Mg3ZnO4 (Imm2)
functional: DFT-PBEsol
volume of the conventional unit cell (16 atoms): 180.6 Å³
volume per atom: 11.29 Å³

Ni3Si (P63/mmc)
functional: DFT (r2SCAN)
cell volume (Z = 2): 83.35 Å³